Calculated properties

[r²SCAN+rVV10] TiAgPS5 (P-1): C11 = 85.3 GPa, C12 = 9.0 GPa, C13 = 12.7 GPa, C22 = 22.4 GPa, C23 = 14.2 GPa, C33 = 37.1 GPa
[DFT-r2SCAN] Ni2Mg3Tb2 (Cmmm): C11 = 73.5 GPa, C12 = 43.9 GPa, C13 = 57.8 GPa, C22 = 77.5 GPa, C23 = 33.9 GPa, C33 = 76.3 GPa